Calculations on tetragonal Co₃Ga₂ [P4/mmm] with the RPA on formation and cohesion (on r2SCAN's orbitals) (remark: from ferromagnetic hcp Co) yield an energy of formation from the elements within the RPA of -0.164 eV per atom.